ZrSSe (space group P-3m1, trigonal), 2D sheet, 2 layers | PBE+D3(BJ) | cleavage energy: 0.5 J/m²
TaNbSn (space group I4mm) | r²SCAN | mass per unit volume: 11.40 g/cm3 | energy relative to competing phases: 33 meV per atom | energy of cohesion: 5.95 eV/atom | N(E_F): 0.39 per eV per atom
TiVB4 (space group P6/mmm) | r²SCAN | mass per unit volume: 4.84 g/cm3 | energy relative to competing phases: 4 meV per atom | energy of cohesion: 6.63 eV/atom | N(E_F): 0.31 per eV per atom
Li8SnB (space group R-3m, rhombohedral) | PBE | mass per unit volume: 1.84 g/cm3 | energy of cohesion: 2.34 eV/atom | N(E_F): 0.29 per eV per atom
Hf4TiSe10, 2D sheet | PBEsol | VBM depth below vacuum: 5.3 eV
Cs3LiCl4 (space group Amm2, orthorhombic) | r2SCAN+rVV10 | mass per unit volume: 3.38 g/cm3 | energy relative to competing phases: 62 meV per atom | energy of cohesion: 3.38 eV/atom
Ba2GaGeN (space group P21/m, monoclinic) | r2SCAN+rVV10 | mass per unit volume: 5.39 g/cm3 | energy relative to competing phases: -38 meV per atom | energy of cohesion: 4.06 eV/atom
BP, doped with 10^20.35 cm⁻³ Be, grown at 1100 °C with anion share 0.45 | VASP (PBEsol with hybrid band edges) | log10 p (cm^-3): 19.98 | acceptor level above the valence band maximum: 0.0792 eV | common logarithm of the solubility per cubic centimeter: 18.96 | μ − μ_sat: 0.621 eV
RuAsTe (space group P21/c, monoclinic) | r²SCAN | mass per unit volume: 8.44 g/cm3 | energy relative to competing phases: 136 meV per atom | energy of cohesion: 4.15 eV/atom [lab value: density = 8.58 g/cm³ (arsenopyrite type, 298 K, X-ray density)]
TbCo2P2 (space group I4/mmm, tetragonal), (001) surface | RPBE | RPBE-calculated carbon adsorption energy ΔE_C*: 2.15 eV | CH3 adsorption energy using the revised PBE functional of Hammer, Hansen and Nørskov: 0.39 eV | C adsorption energy minus CH3 adsorption energy (RPBE): 1.75 eV
AgBiTe2 (space group R-3m, rhombohedral) | PET-OMat-S (machine-learned potential) | E_form: -0.1 eV/atom
NbMo (space group P4/nmm, tetragonal), 2 + 2 superlattice | PBEsol | DOS near E_F (about ±0.4 eV): 0.640 states/eV per atom | VRH shear modulus G: 93.50 GPa | modulus of elasticity (Hill average): 247.3 GPa | direction-averaged ω_p: 8.159 eV | ab-plane unscreened plasma frequency: 8.277 eV | c-axis Drude plasma frequency: 7.916 eV